Formula, Symmetry, Theory, Result
Ga2 S1 Se1, P-6m2, PBE+D4, cell volume V (8 atoms) 180.4 Å³
Fe2 Ni1, P-3m1, PET-OMat-S (machine-learned potential), cell volume V (3 atoms) 34.18 Å³